## YCl4 [C2/m]
r2SCAN+rVV10 results
stiffness matrix element C44: 4.0 GPa
stiffness matrix element C55: 3.1 GPa
stiffness matrix element C66: 4.6 GPa
stiffness matrix element C15: -4.8 GPa
stiffness matrix element C25: -0.3 GPa
stiffness matrix element C35: 0.3 GPa

## TaTi2O6 [C2/m, no. 12]
r2SCAN+U results
stiffness matrix element C44: 173 GPa
stiffness matrix element C55: 191 GPa
stiffness matrix element C66: 126 GPa
stiffness matrix element C15: -12.9 GPa
stiffness matrix element C25: 0.2 GPa
stiffness matrix element C35: 11.6 GPa

## Zn3Mg4Sb2O12 [C2/c, no. 15]
DFT-r2SCAN results
stiffness matrix element C44: 93.2 GPa
stiffness matrix element C55: 95.1 GPa
stiffness matrix element C66: 94.3 GPa
stiffness matrix element C15: 14.7 GPa
stiffness matrix element C25: -2.8 GPa
stiffness matrix element C35: 13.5 GPa

## RuMn2V3 [P4/mmm, no. 123]
DFT-r2SCAN results
stiffness matrix element C11: 245 GPa
stiffness matrix element C12: 57.7 GPa
stiffness matrix element C13: 58.4 GPa
stiffness matrix element C33: 219 GPa
stiffness matrix element C44: 98.1 GPa
stiffness matrix element C66: 95.1 GPa